- NiPdS4 [C2/c]: r²SCAN+rVV10 volume per atom 18.3 Å^3/atom
- monoclinic BaNiNpO6 [C2]: r²SCAN+U phonon cutoff frequency 706 cm-1, zone-center wavenumber νLO of the highest longitudinal mode 706 cm-1, average phonon frequency 314 cm-1, Debye temperature from the mean lattice vibrational frequency 602 K, widest phononic band gap 23 cm-1, vibrational zero-point energy 58.3 meV per atom